Task: estimate the r²SCAN result for ordered Sc0.5Al0.5N (Pmc21).
Answer: pressure coefficient of the highest-frequency mode 7.2 cm-1/GPa, Grüneisen constant of the highest-frequency vibration 1.40 and bulk modulus B 143 GPa